First-principles data

DFT-r2SCAN predicts that TiMn4BeGa2 (space group R-3m, rhombohedral) has a conventional cell volume (hexagonal axes, 24 atoms) of 323.0 Å³ and a volume per atom of 13.46 Å³.
DFT-PBEsol gives CdZn4S3Se2 (space group R3m, rhombohedral) a conventional cell volume (hexagonal axes) of 647.0 Å³, a number of atoms in the cell of 30 and a volume per atom of 21.57 Å³.
r2SCAN+SOC gives Pd5Au2Cu (space group I4/mmm) a conventional cell volume of 242.2 Å³ and a number of formula units Z of 2.
DFT-PBEsol gives Y5CN4 (space group I4/m) a cell volume V (20 atoms) of 292.0 Å³.
DFT-HSE06 predicts that ZnIn2SnP4 (space group I-42m, tetragonal) has a volume of the unit cell (Z = 2) of 387.7 Å³.
DFT-r2SCAN predicts that CsCl-type LaAg has a unit-cell volume of 55.60 Å³ and a number of formula units Z of 1.
PET-MAD-S 1.6 (machine-learned potential) predicts that SiO2 (space group Cc, monoclinic) has a volume of the conventional unit cell (Z = 8) of 359.1 Å³.
r2SCAN+rVV10 predicts that BaZn(CO3)2 (space group R3, rhombohedral) has a cell volume (hexagonal axes, 30 atoms) of 363.9 Å³ and a volume per atom of 12.13 Å³.
r2SCAN+rVV10 predicts that CoNi5 (space group Cmmm, orthorhombic) has a conventional cell volume of 125.3 Å³ and a number of formula units Z of 2.
DFT-PBEsol predicts that VCr7 (space group P4/mmm, tetragonal) has a unit cell volume (8 atoms) of 90.60 Å³.
PBEsol+U gives Cs3RbAu2P2 (space group Pm, monoclinic) a unit cell volume of 261.4 Å³ and a number of atoms in the cell of 8.
PET-OMAD-S (machine-learned potential) predicts that zincblende AlN has a volume of the unit cell of 83.96 Å³ and a number of atoms in the cell of 8.
DFT-r2SCAN predicts that CsOs16Si14Sb2 (space group Pmn21) has a volume of the unit cell (66 atoms) of 1072 Å³.
DFT-HSE06 predicts that Ba2Ga3Si (space group P6/mmm) has a volume of the conventional unit cell of 335.9 Å³ and a number of formula units Z of 2.
DFT-PBEsol gives ordered GeSe0.2Te0.8 (space group R3m, rhombohedral) a unit cell volume (hexagonal axes) of 874.1 Å³ and a number of atoms in the cell of 30.
SCAN gives hcp V (space group P6_3/mmc, hexagonal) a unit cell volume (2 atoms) of 26.95 Å³ and a volume per atom of 13.48 Å³.
DFT (LDA) gives tetragonal SrHfO3 a cell volume V of 263.1 Å³ and a number of atoms in the cell of 20.
DFT-PBEsol gives Y2PCl3 (space group P4/mmm, tetragonal) a unit cell volume (Z = 1) of 155.9 Å³ and a volume per atom of 25.99 Å³.
DFT-r2SCAN predicts that CdSiAs2 (space group P-4m2) has a conventional cell volume of 96.08 Å³, a number of atoms in the cell of 4 and a volume per atom of 24.02 Å³.
DFT-PBEsol predicts that Cs2ThPbS4 (space group P2/m, monoclinic) has a cell volume V of 248.1 Å³ and a number of formula units Z of 1.
DFT-r2SCAN gives Li3Fe2O5 (space group C2/m) a conventional cell volume of 346.8 Å³ and a number of formula units Z of 4.
PBE+D3(BJ) predicts that MgCdZn3O5 (space group Cm, monoclinic) has a volume of the unit cell of 259.5 Å³, a number of formula units Z of 2 and a volume per atom of 12.97 Å³.
DFT (LDA) predicts that Ba2AuInO4 (space group P4/mmm, tetragonal) has a unit cell volume (Z = 1) of 142.1 Å³.
DFT-r2SCAN gives Hf2Ti4Ge3C3 (space group C2/c, monoclinic) a conventional cell volume (Z = 4) of 676.8 Å³ and a volume per atom of 14.10 Å³.